Computed values

| compound | space group | method | remark | result |
|---|---|---|---|---|
| Rb3U2O5F2 | Cmcm | r2SCAN+U | - | energy above the hull (EAH) 45 meV atom⁻¹; density 6.33 g/cm3 |
| La4CoTe | C2/c | r²SCAN | - | energy above the hull (EAH) 109 meV atom⁻¹; atomisation energy per atom 4.33 eV per atom; density 6.33 g/cm3; ΔHf (incl. SOC) -0.541 eV per atom |
| BaIrSbO6 | #149 | r²SCAN | - | energy above the hull (EAH) 39 meV atom⁻¹; atomisation energy per atom 4.91 eV per atom; density 6.47 g/cm3; ΔHf (incl. SOC) -1.715 eV per atom |
| FeSn(PO4)2 | #11 | r2SCAN+U | - | energy above the hull (EAH) 29 meV atom⁻¹; density 4.17 g/cm3; ΔHf (incl. SOC) -2.212 eV per atom |
| C13H9Cl2N5OS2 | #2 | r2SCAN+rVV10 | - | energy above the hull (EAH) 358 meV atom⁻¹; atomisation energy per atom 4.90 eV per atom; density 1.70 g/cm3 |
| Hg2TcF6 | #2 | r²SCAN | - | energy above the hull (EAH) 0.0 meV atom⁻¹; atomisation energy per atom 3.37 eV per atom; density 6.99 g/cm3; ΔHf (incl. SOC) -1.976 eV per atom |
| C22H24CuN6O10 | #2 | r2SCAN+rVV10 | - | energy above the hull (EAH) 180 meV atom⁻¹; atomisation energy per atom 4.95 eV per atom; density 1.68 g/cm3 |
| CoTa2F12 | P-1 | r2SCAN+U+rVV10 | - | energy above the hull (EAH) 0.0 meV atom⁻¹; density 5.47 g/cm3; ΔHf (incl. SOC) -3.265 eV per atom |
| Ba4U3O10 | #5 | r2SCAN+U | - | energy above the hull (EAH) 42 meV atom⁻¹; density 7.54 g/cm3 |
| Cs4PbNp3O12 | #229 | r²SCAN | - | energy above the hull (EAH) 22 meV atom⁻¹; atomisation energy per atom 5.26 eV per atom; density 7.83 g/cm3; ΔHf (incl. SOC) -2.635 eV per atom |
| Ge(NH2)2F2 | #12 | r2SCAN+rVV10 | - | energy above the hull (EAH) 0.0 meV atom⁻¹; atomisation energy per atom 3.87 eV per atom; density 3.30 g/cm3 |
| LiTlRuBr6 | P312 | r2SCAN+rVV10 | - | energy above the hull (EAH) 55 meV atom⁻¹; atomisation energy per atom 2.94 eV per atom; density 4.95 g/cm3; ΔHf (incl. SOC) -0.746 eV per atom |
| Cu2MnO5 | #12 | r2SCAN+U | - | energy above the hull (EAH) 192 meV atom⁻¹; density 4.25 g/cm3 |
| CsHoS2 | P63/mmc | r2SCAN+rVV10 | 4f levels left out | energy above the hull (EAH) 0.0 meV atom⁻¹; density 5.34 g/cm3 |
| Sr2GaAlS5 | #36 | r²SCAN | - | energy above the hull (EAH) 82 meV atom⁻¹; atomisation energy per atom 4.42 eV per atom; density 3.59 g/cm3 |
| Fr2SeBr6 | Fm-3m | r2SCAN+rVV10 | - | energy above the hull (EAH) 0.0 meV atom⁻¹; density 5.29 g/cm3; ΔHf (incl. SOC) -1.080 eV per atom |